First-principles data

At the PET-MAD, harmonic, on a structure that the potential relaxed and DFT didn't level, PbBi2Po2Te2 (R-3m) shows a ratio of the lowest phonon gap's upper edge to its lower (1 if there is no gap) by a learned potential of 1, a zero-point energy by a learned potential of 13.1 meV per atom and a vibrational entropy at 298 K by a learned potential of 378.7 J/(mol K).
According to PET-OMat, harmonic, on a structure that the potential relaxed and DFT didn't, NaCo2As2 (I4/mmm) (element: Na) has a ratio of the lowest phonon gap's upper edge to its lower (1 if there is no gap) by a learned potential of 1, a zero-point energy by a learned potential of 33.9 meV per atom, a vibrational entropy at 298 K by a learned potential of 162.0 J/(mol K), a mean frequency of Na's vibrations by a learned potential of 120 cm⁻¹, a mean force constant of Na by a learned potential of 20 N/m and a root-mean-square displacement of Na along one axis at 0 K by a learned potential of 0.0801 Å.
According to PET-MAD, harmonic (on a structure that the potential relaxed and DFT didn't), Bi2O2BrCl3 (Cm) has a ratio of the lowest phonon gap's upper edge to its lower (1 if there is no gap) by a learned potential of 1.23, a zero-point energy by a learned potential of 34.3 meV per atom, a vibrational entropy at 298 K by a learned potential of 289.6 J/(mol K) and a harmonic heat capacity at 298 K by a learned potential of 181.6 J/(mol K).
At the PET-MAD, harmonic (on a structure that the potential relaxed and DFT didn't) level, VCrB4 (R-3m) shows a ratio of the lowest phonon gap's upper edge to its lower (1 if there is no gap) by a learned potential of 1, a zero-point energy by a learned potential of 96.9 meV per atom, a vibrational entropy at 298 K by a learned potential of 65.4 J/(mol K) and a harmonic heat capacity at 298 K by a learned potential of 91.8 J/(mol K).
At the PET-OMat, harmonic, on a structure that the potential relaxed and DFT didn't level, Cu4Ni5O9 (C2/m) shows a ratio of the lowest phonon gap's upper edge to its lower (1 if there is no gap) by a learned potential of 1, a zero-point energy by a learned potential of 55.9 meV per atom and a vibrational entropy at 298 K by a learned potential of 380 J/(mol K).
At the a learned potential, harmonic, on a structure that the potential relaxed and DFT didn't level, Y3CuGeSe7 (P6_3) shows a ratio of the lowest phonon gap's upper edge to its lower (1 if there is no gap) by a learned potential of 1.15, a zero-point energy by a learned potential of 28.2 meV per atom and a vibrational entropy at 298 K by a learned potential of 432 J/(mol K).
According to PET-OMAD, harmonic (on a structure that the potential relaxed and DFT didn't), BeZnSn2Sb4 (I-42m) has a ratio of the lowest phonon gap's upper edge to its lower (1 if there is no gap) by a learned potential of 1.95, a zero-point energy by a learned potential of 29.5 meV per atom, a vibrational entropy at 298 K by a learned potential of 312.8 J/(mol K) and a harmonic heat capacity at 298 K by a learned potential of 186.4 J/(mol K).
According to a learned potential, harmonic, on a structure that the potential relaxed and DFT didn't, BaMg2As2 (I4/mmm) (element: Ba) has a ratio of the lowest phonon gap's upper edge to its lower (1 if there is no gap) by a learned potential of 1.15, a zero-point energy by a learned potential of 31.8 meV per atom, a vibrational entropy at 298 K by a learned potential of 174.5 J/(mol K), a mean frequency of Ba's vibrations by a learned potential of 66 cm⁻¹ and a root-mean-square displacement of Ba along one axis at 298 K by a learned potential of 0.124 Å.
According to a learned potential, harmonic, on a structure that the potential relaxed and DFT didn't, Na3Li4Zn3Cl13 (P6_3) has a ratio of the lowest phonon gap's upper edge to its lower (1 if there is no gap) by a learned potential of 1.05, a zero-point energy by a learned potential of 34.1 meV per atom and a vibrational entropy at 298 K by a learned potential of 791 J/(mol K).
According to PET-MAD, harmonic, on a structure that the potential relaxed and DFT didn't, RbHf2N3 (I4/mmm) has a ratio of the lowest phonon gap's upper edge to its lower (1 if there is no gap) by a learned potential of 1.05, a zero-point energy by a learned potential of 57.4 meV per atom and a vibrational entropy at 298 K by a learned potential of 142.8 J/(mol K).
According to a learned potential, harmonic, on a structure that the potential relaxed and DFT didn't, Nd(OH)3·H2O (P2_1/m) has a ratio of the lowest phonon gap's upper edge to its lower (1 if there is no gap) by a learned potential of 1.08, a zero-point energy by a learned potential of 188.5 meV per atom and a vibrational entropy at 298 K by a learned potential of 136 J/(mol K).
According to a learned potential, harmonic, on a structure that the potential relaxed and DFT didn't, LiCu2P2 (I4/mmm) (element: Li) has a ratio of the lowest phonon gap's upper edge to its lower (1 if there is no gap) by a learned potential of 1.27, a zero-point energy by a learned potential of 39.1 meV per atom, a vibrational entropy at 298 K by a learned potential of 147.0 J/(mol K), a mean frequency of Li's vibrations by a learned potential of 179 cm⁻¹ and a root-mean-square displacement of Li along one axis at 298 K by a learned potential of 0.191 Å.